With r2SCAN, we obtain for the La-Pd-Bi compound La₅Pd₂Bi in I4/mcm, no. 140 a resistivity–mean free path product along the worst axis of 38.1 ×10⁻¹⁶ Ω m² and a spin polarisation of the current of -3 %.